First-principles data

Formula & Symmetry & System & Method & Remark & Highest power factor over relaxation time (300 K) [×10¹⁰ W/(m K² s)] & Highest power factor over relaxation time (600 K) [×10¹⁰ W/(m K² s)] & Highest power factor over relaxation time (900 K) [×10¹⁰ W/(m K² s)] \\
\hline
ZnSiSb$_{2}$ & I$\bar{4}$2d & hole-type charge carriers & r2SCAN+SOC & The undoped crystal's own electrons and holes change the coefficient by 10 μV/K or more up to 10¹⁹ per cm³ at 900 K, and the second set's often at heavier doping and lower temperature too. Those values hang on the gap, and on giving electrons and holes the same relaxation time. r2SCAN usually makes a gap too narrow. HSE06 gives these bands a gap of 1.02 eV & 4.8 & 19 & 39 \\
Suzuki-type MgLi$_{6}$Br$_{8}$ & Fm$\bar{3}$m & hole-type charge carriers & HSE06+SOC & - & 14 & 30 & 42 \\
BiSr$_{4}$SbO & I4mm & hole-type charge carriers & r2SCAN+SOC & The undoped crystal's own electrons and holes change the coefficient by 10 μV/K or more up to 10¹⁸ per cm³ at 900 K, and the second set's often at heavier doping and lower temperature too. Those values hang on the gap, and on giving electrons and holes the same relaxation time. r2SCAN usually makes a gap too narrow. HSE06 gives these bands a gap of 1.11 eV & 4.6 & 12 & 20 \\
AlTa3(PO4)6 & R3 & holes & HSE06+SOC & The holes are so heavy that they may hop rather than move in bands, which the calculation assumes & 5.2 & 6.2 & 5.6 \\